Compound & Symmetry & System & Method & Remark & Result \\
\hline
(110) AuPtFe$_{2}$ surface & P4/mmm, tetragonal & 5.7 Å film & rMS-RPBEl & - & calculated electronic band gap 0.00 eV \\
Pd$_{4}$Mg$_{3}$Ca & P4/mmm, tetragonal & - & r2SCAN & - & plasma frequency 5.56 eV; rms band velocity at the Fermi level 7.91 ×10⁵ m/s; resistivity–mean free path product (ρλ) 13.5 ×10⁻¹⁶ Ω m²; lowest Drude plasma frequency 3.73 eV; Drude plasma energy (maximum over directions) 6.27 eV; ρ$_{0λ}$ along the best axis 10.7 ×10⁻¹⁶ Ω m² \\
Pd$_{8}$CrMg$_{2}$ & C2/m, monoclinic & - & r2SCAN & - & resistivity–mean free path product along the worst axis 22.5 ×10⁻¹⁶ Ω m² \\
Pd9AgBi2 & P4/mmm & at 2 GPa & r2SCAN & - & calculated electronic band gap 0.00 eV \\
Na3Li(NO3)4 & R32 & - & r2SCAN & - & nitrogen 2p occupation number per atom 1.8; mean energy of the filled nitrogen 2p states measured from the valence band edge -7.68 eV; oxygen 2p occupation number per atom 4.5; mean energy of the filled oxygen 2p states measured from the valence band edge -3.02 eV \\
HgMgS$_{2}$ & P-4m2, tetragonal & n-type conduction & r²SCAN with spin–orbit coupling & - & Seebeck coefficient at 300 K and a carrier concentration of 1e+18 cm⁻³ -282 uV/K; Seebeck coefficient at 300 K and a carrier concentration of 1e+19 cm⁻³ -113 uV/K; Seebeck coefficient at 300 K and a carrier concentration of 1e+20 cm⁻³ -31 uV/K \\
CsYMgSe3 & Cmcm & (010) surface & band alignment in G0W0 (on r²SCAN's bands) & about 0.3 eV less on a face of like energy & surface ionisation potential of the most stable crystal face from one-shot GW 4.78 eV; surface EA (G0W0) 0.57 eV \\
Zn$_{2}$MgLa & Amm2, orthorhombic & - & HSE06 & - & lowest zone-center optical phonon frequency (negative if imaginary) 97.03 cm⁻¹ \\
GeS$_{2}$ & I-42d, tetragonal & S$_{\mathrm{i}}$ defect & r²SCAN with HSE06 band edges & further charges may be stable & N$_{unpaired}$ (q = +2) 0.00; N$_{unpaired}$ (q = +1) 1; N$_{unpaired}$ (q = 0) 0.00 \\
Ag2Cd3P10 & R3m & S on P's site, site 9b at 0.18 0.82 0.24 & r²SCAN with HSE06 band edges & - & trap level E$_{t}$ − E$_{v}$ (+/0) 1.21 eV; trap depth E$_{c}$ − E$_{t}$ (+/0) 0.32 eV; trap level E$_{t}$ − E$_{v}$ (0/−) 1.23 eV; trap depth E$_{c}$ − E$_{t}$ (0/−) 0.29 eV \\
SrAcAsSe & R3m & - & r²SCAN+rVV10 & - & effective mass of electrons 0.36 m_0 \\
RhMn$_{4}$Ta & F-43m, cubic & - & r2SCAN & - & site-averaged Mn spin moment (incl. induced contributions) 2.95 μB \\